## Cu3SbSe4 (space group I-42m), ε = +2% along [001], all other strain components zero
HSE results
density of electronic states g(E) within roughly 0.2 eV on either side of the Fermi level: 0.065 states/eV per atom

## Cu2ZnGeTe4 (space group I-4), fluorine interstitial defect
a hydrogen-like model (on r²SCAN's band mass) results
remark: a hydrogen-like estimate
acceptor energy level EA measured from the top of the valence band: 0.02 eV
depth of the defect's deepest level from the nearer band edge: 0.02 eV

## ZrNi5 (space group P6/mmm)
r²SCAN results
mean Bader effective charge QB of Zr: 1.77 e
mean Bader effective charge QB of Ni: -0.35 e

## Si, cobalt interstitial defect paired with substitutional germanium
r²SCAN results
remark: at or just beyond a band edge in HSE06
trap level Et − Ev (0/+): 0.55 eV

## orthorhombic As2O5, temperature: 300 K
r²SCAN results
lattice thermal conductivity κL: 4.6 W/mK
isotopically pure lattice thermal conductivity: 4.7 W/mK
lattice thermal conductivity of a polycrystal with 100 nm grains: 3.5 W/mK
lattice thermal diffusivity: 2.0 mm²/s
volumetric heat capacity at constant volume: 2.31 MJ/(m³ K)
anharmonic linewidth/frequency (heat-capacity-weighted, %): 1.7

## CoCuP (cobalt copper phosphide) (space group F-43m), fixed CoCuAs cell
HSE results
total magnetic moment per atom: 0.63 Bohr magnetons per atom

## Cs2PtF5 (cesium platinum fluoride) (space group P4/mmm)
r²SCAN shifted to the HSE06 gap results
refractive index in the long-wavelength limit: 1.89
high-frequency dielectric constant ε∞: 3.56
real refractive index (589 nm): 2.32
birefringence in the long-wavelength limit: 0.877
birefringence at 589 nm: 1.785
direct absorption onset at α = 1 μm⁻¹: 2.63 eV

## Ba2PdPt3Sb4 (barium palladium platinum antimonide) (space group P-4m2)
r²SCAN results
partial DOS of Ba 5d states at EF per eV and Ba atom: 0.43
partial DOS of Pd 4d states at EF per eV and Pd atom: 0.42
partial DOS of Pt 5d states at EF per eV and Pt atom: 0.36
partial DOS of Sb 5s states at EF per eV and Sb atom: 0.068
partial DOS of Sb 5p states at EF per eV and Sb atom: 0.51

## intermetallic Sc2RuIn (space group Fm-3m)
r²SCAN results
G-modulus: 35 GPa
E: 96 GPa

## Ge/GaAsP (P content 12.5%) on Ge(110)
HSE06 with spin–orbit coupling results
valence-band offset (Ge minus GaAs0.875P0.125): 0.617 eV
calculated energy gap of Ge: 0.716 eV
calculated energy gap of GaAs0.875P0.125: 1.388 eV

## intermetallic HfCuZn2 (space group F-43m)
r²SCAN results
small-sphere absorption in water over the 400–700 nm range: 16 μm²/μm³
small-sphere absorption in water over the 700–1350 nm range: 7.0 μm²/μm³

## Na2HgGe2S6 (space group Cc)
r²SCAN results
mean Bader effective charge QB of Na: 0.88 e
mean Bader effective charge QB of Hg: 0.58 e
mean Bader effective charge QB of Ge: 1.43 e
mean Bader effective charge QB of S: -0.87 e

## ZnBeS2 (zinc beryllium sulfide) (space group Pmc2_1)
r²SCAN results
E_hull: 26 meV per atom
energy of cohesion: 3.87 eV per atom
density ρ: 3.41 g/cm3

## Pd3AuTe6 (palladium gold telluride) (space group R3)
r²SCAN+rVV10 results
ε2 at 0.5 eV excluding the intraband (Drude) term: 101
ε2 at 0.75 eV excluding the intraband (Drude) term: 64
ε2 at 1 eV excluding the intraband (Drude) term: 38
ε2 at 1.25 eV excluding the intraband (Drude) term: 28
ε2 at 1.5 eV excluding the intraband (Drude) term: 23
ε2 at 2 eV excluding the intraband (Drude) term: 21

## intermetallic V7Ni6 (space group R-3m)
r²SCAN results
maximum ρλ over the transport axes: 28.2 ×10⁻¹⁶ Ω m²

## Ti3SnO8 (titanium tin oxide) (space group C2/m)
B3LYP, of the electrons alone, at long wavelengths results
birefringence magnitude: 0.531
refraction index: 2.047